Computed values

At the DFT-r2SCAN level, YCuAl (P-62m) shows a volume of the unit cell (Z = 3) of 171.2 Å³.

According to PET-OMat-S (machine-learned potential), BeSnAs2 (R3m) has a volume of the unit cell (hexagonal axes, 12 atoms) of 275.9 Å³ and a volume per atom of 22.99 Å³.

At the SevenNet-0 (machine-learned potential) level, monoclinic MgZn3CdO5 (Cm) shows a volume of the unit cell (20 atoms) of 263.9 Å³ and a volume per atom of 13.19 Å³.

At the DFT-r2SCAN level, monoclinic neodymium pentaphosphate (P21/c) shows a volume of the unit cell of 1038 Å³ and a number of formula units Z of 4.

According to DFT-PBEsol, trigonal C2Si (P3m1) has a volume of the unit cell (Z = 2) of 53.42 Å³.

According to SevenNet-0 (machine-learned potential), orthorhombic SnSiO4 (Cmmm) has a volume of the unit cell of 122.8 Å³ and a number of formula units Z of 2.

At the Stillinger-Weber (force field) level, monoclinic Hg2Cd3S3Te2 (Cm) shows a volume of the unit cell of 563.0 Å³ and a number of formula units Z of 2.

According to EAM (force field), monoclinic Ti3CuAl2 (P2/m) has a volume of the unit cell (12 atoms) of 197.6 Å³ and a volume per atom of 16.47 Å³.

According to PET-OMat-S (machine-learned potential), hexagonal CuAl (P-6m2) has a volume of the unit cell of 27.07 Å³, a number of formula units Z of 1 and a volume per atom of 13.53 Å³.

According to PET-OMAD-S (machine-learned potential), tetragonal niobium arsenide (I41md) has a volume of the unit cell of 137.7 Å³ and a number of formula units Z of 4.

At the HSEsol level, tetragonal Ti2Mo2N3 (I4/mmm) shows a volume of the unit cell (14 atoms) of 143.9 Å³ and a volume per atom of 10.28 Å³.

According to r²SCANh, monoclinic zinc tungstate (P2/c) has a volume of the unit cell (Z = 2) of 130.7 Å³.